First-principles data

We ran r²SCAN on Ca3Al2Sb4 (Pnnm) and found that its net spin moment is 0.00 μB per atom.
When rhombohedral ZnIr2Ba (R-3m) is calculated with r²SCAN, the magnitude of the Zn quadrupole coupling constant is 35.2 MHz and the position of the highest-frequency peak in the zinc NQR spectrum is 10.6 MHz.
When monoclinic VRbP2O7 (P21/c) is calculated with r²SCAN+U, the nearest-neighbour bond length d(P–O) is 1.50 Å, the nearest-neighbour bond length d(V–O) is 1.95 Å and the nearest-neighbour bond length d(Rb–O) is 2.86 Å.
We ran HSE06 on cubic Cu3AsO4 (P-43m) and found that its computed min. direct gap is 0.88 eV, its computed E_g^SOC is 0.36 eV and its computed minimum vertical band gap in the presence of SOC is 0.81 eV.
We ran PBEsol on ScRu3Sn2 (P-3m1) (remark: doubtful) and found that its density of states N(E) averaged over approximately E_F ± 0.4 eV is 0.541 states/eV per atom.
We ran r²SCAN with the coupling to phonons on tetragonal ZrHfN2 (P4/mmm) and found that its r2SCAN Sommerfeld coefficient is 5.55 mJ/(mol K²).
When Hf2Pt3Cu3 (Pmmm) (at 6 GPa) is calculated with LDA, the density of states N(E) averaged over approximately E_F ± 0.2 eV is 0.694 states/eV per atom.
When a thin (001)-oriented layer of Ga2Sc3N5 (≈8-Å-thick layer, film plane {110} in the underlying cubic frame, outermost N exchanged for Sb) is calculated with HSE06, the computed band gap is 0.00 eV.
As measured, MgF2 (P42/mnm) has a band gap of 12.2 eV. We ran HSE06 on MgF2 (Pbcn) and found that its computed min. direct gap is 9.66 eV.
We ran r²SCAN+U on tetragonal UDyBa2O6 (I4/m) (remark: 4f levels left out) and found that its computed band gap is 2.81 eV.
When monoclinic P2Te2O9 (Cc) (for T = 600 K) is calculated with r²SCAN, the frequency below which phonons contribute 50% of κ_L in 100 nm grains is 48 cm-1 and the frequency below which phonons contribute 90% of κ_L in 100 nm grains is 241 cm-1.
When C12H12AgN3O3S (P-1) is calculated with r²SCAN+rVV10, the elastic constant C44 is 3.9 GPa, the elastic constant C55 is 9.3 GPa, the elastic constant C66 is 6.1 GPa, the elastic constant C14 is -1.6 GPa, the elastic constant C15 is 4.6 GPa and the elastic constant C16 is 3.2 GPa.
When tetragonal MnRbSb (P4/nmm) is calculated with r²SCAN+rVV10, the mean Bader effective charge Q_B of Rb is 0.72 e, the mean Bader effective charge Q_B of Mn is 0.69 e and the mean Bader effective charge Q_B of Sb is -1.41 e.
We ran r²SCAN on Gd3InO6 (Cmc21) and found that its bulk modulus B_0 is 135 GPa.
We ran r²SCAN+rVV10 on RbNaZrTe3 (C2/c) and found that its volume per atom is 36.9 A^3/atom.
When a random alloy of SrV0.25Ru0.75O3 (Pm-3m) is calculated with r²SCAN+U, the volume per atom is 12.0 A^3/atom.
We ran r²SCAN on tetragonal GaRuEu (P4/nmm) and found that its magnetization is 1.22 T and its DOS spin polarization at E_F is 52 %.
When RaYb2F8 (C2/m) is calculated with r²SCAN, the absolute energy difference between the majority- and minority-spin VBMs is 0.94 eV.
We ran AFQMC on cohesion (against r²SCAN+rVV10) on stannite ZnCu2SiTe4 (I-42m) and found that its auxiliary-field quantum Monte Carlo correction to the cohesive energy is -0.19 eV per atom.
We ran r²SCAN on rhombohedral MnMgTl2O6 (R3) and found that its valence-band separation E_v1 − E_v2 within the VBM spin channel is 0.00 eV.
We ran r²SCAN with hybrid band edges on an amorphous Al0.5Ge0.5O1.5N0.17/GaN gate stack (remark: a learned potential made the glass) and found that its valence-edge offset (barrier for holes) is 1.07 eV.
When an O dopant on a F site (OF) in rhombohedral ThNF (R-3m) is calculated with HSE06, the trap level E_t − E_v (-1/0) is 0.04 eV and the trap depth E_c − E_t (-1/0) is 3.24 eV.
When TaW4Mo4 (I4/mmm) is calculated with r²SCAN+SOC (remark: doubtful: it includes the strain energy of another functional's geometry), the E_form is -0.07 eV per atom.
When CsTl2CdF5 (Immm) is calculated with r²SCAN, the Cs 5p orbital occupancy per atom is 5.9, the occupied Cs 5p band centre relative to the VBM is -6.36 eV, the Tl 6s orbital occupancy per atom is 1.8, the occupied Tl 6s band centre relative to the VBM is -2.45 eV, the Tl 6p orbital occupancy per atom is 0.5 and the occupied Tl 6p band centre relative to the VBM is -2.96 eV.
When a Ge dopant on an As site (GeAs) in monoclinic As2Se2S (C2/m) (4i, frac. coords. 0.11 0 0.42, growth conditions minimizing the defect's E_form) is calculated with r²SCAN+rVV10 with HSE06 band edges, the defect formation energy ΔH_D,q (q = +1, E_F = E_V) is 1.00 eV, the defect formation energy ΔH_D,q (q = 0, E_F = E_V) is 0.92 eV and the defect formation energy ΔH_D,q (q = -1, E_F = E_V) is 0.93 eV.
When monoclinic Ti8K3O17 (Cm) is calculated with r²SCAN+U, the density-of-states mass of conduction electrons is 5.1 m0, the N_C (300 K) is 2.9e+20 cm⁻³, the CB1–CB2 separation within the CBM spin channel is 0.05 eV, the absolute energy difference between the majority- and minority-spin conduction band edges is 0.02 eV, the valence-band hole effective mass is 18 m0 and the density of states effective mass of holes is 7.4 m0.
We ran r²SCAN on the (10-11) surface of BaIr2O6 (P-31m) (ending in 2 O over Ir) and found that its azimuthally averaged tensile surface stress is 0.6 N/m.
When double perovskite GdSr2SbO6 is calculated with r²SCAN, the Weiss temperature is -0.79 K.
When MgPtCuZn (F-43m) is calculated with r²SCAN, the CIE 1976 lightness is 87, the a* coordinate in CIELAB color space is 4, the CIE 1976 b* coordinate is 27 and the C*_ab is 27.
We ran r²SCAN with spin–orbit coupling on electrons as charge carriers in trigonal Mo2Se3S (P3m1) (remark: The undoped crystal's own electrons and holes change the coefficient by 10 μV/K or more up to 10¹⁹ per cm³ at 900 K, and the second set's often at heavier doping and lower temperature too. Those values hang on the gap, and on giving electrons and holes the same relaxation time. r2SCAN usually makes a gap too narrow. HSE06 gives these bands a gap of 1.19 eV) and found that its maximum S²σ/τ at room temperature for abs(S) ≥ 100 μV/K is 15 ×10¹⁰ W/(m K² s).
We ran SCAN on cubic Ni3CoSi8 (Pm-3m) (uniaxial [110] strain of -1.5%) and found that its density of states N(E) averaged over approximately E_F ± 0.4 eV is 0.149 states/eV per atom.
When tetragonal MnZn2MgS4 (I-42m) is calculated with HSE06, the computed min. direct gap is 3.36 eV.